Calculations on BaSr2Ga [P4/mmm] with BLYP yield a conventional cell volume (4 atoms) of 182.2 Å³.
With r2SCAN+D3(BJ)-ATM, we obtain for Sr2LuAgF8 [I4/mmm, tetragonal] a unit cell volume (24 atoms) of 356.6 Å³.
With PBEsol, we obtain for TiWMoCo5 [Amm2, orthorhombic] a unit cell volume (16 atoms) of 190.5 Å³.
Calculations on spinel CoFe2O4 [Fd-3m] with r2SCAN+U yield a cell volume V of 604.2 Å³, a number of formula units Z of 8 and a volume per atom of 10.79 Å³.
Calculations on BaSrAgBi [F-43m, cubic] with r2SCAN0 yield a conventional cell volume of 558.2 Å³ and a number of formula units Z of 4.
With PET-OMAD-S (machine-learned potential), we obtain for ordered GaP0.5Sb0.5 [P3m1, trigonal] a volume of the unit cell of 96.27 Å³ and a number of atoms in the cell of 4.
Calculations on Tl2OsBr6 [I4/mmm, tetragonal] with r2SCAN+rVV10 yield a unit cell volume (18 atoms) of 527.4 Å³.
With HISS+SOC, we obtain for CuCd2GaSe4 [I-42m, tetragonal] a cell volume (16 atoms) of 400.8 Å³ and a volume per atom of 25.05 Å³.
With r2SCAN+rVV10, we obtain for Ge2Se3 [P21/c] a unit cell volume (Z = 4) of 527.2 Å³ and a volume per atom of 26.36 Å³.
Calculations on Pt5PbSi [P4/mmm] with r2SCAN yield a unit cell volume (Z = 1) of 115.1 Å³ and a volume per atom of 16.45 Å³.
With PBE, we obtain for ThSb [Fm-3m] a volume of the conventional unit cell of 258.5 Å³ and a number of atoms in the cell of 8.
Calculations on Mg2SSe [I-42d, tetragonal] with TPSS yield a cell volume V of 396.7 Å³ and a number of formula units Z of 4.